According to the study of a defect in DD-RSH-CAM (on r2SCAN+rVV10's structures), a zinc interstitial (Zn_i) in orthorhombic ZnAl4S7 (Pmn21) has a defect's donor level by DD-RSH-CAM, below the conduction-band bottom of 2.92 eV and a defect's deepest level by DD-RSH-CAM, from the nearer band edge of 2.27 eV.